DFT results

Within DFT-r2SCAN, Ca2PbPtO6 (P21/c, monoclinic) is found to have a volume of the conventional unit cell (20 atoms) of 252.8 Å³.
Within rev-vdW-DF2, Pt2Nb2MoWS12 (C2, monoclinic) is found to have a cell volume V (36 atoms) of 673.4 Å³.